DFT results

## Li2MgZnSb2 (space group P-4m2, no. 115)
SOGGA results
unit cell volume: 133.4 Å³
number of formula units Z: 1
volume per atom: 22.24 Å³

## Cu2HgSiTe4 (space group Pmn2_1, no. 31)
DFT (r2SCAN) results
conventional cell volume: 446.6 Å³
number of atoms in the cell: 16
volume per atom: 27.91 Å³